Computed values

HSE06 hybrid DFT run on Ga2Al2B3As7 in R3m finished: computed smallest valence-to-conduction band gap at the same k-point = 0.932 eV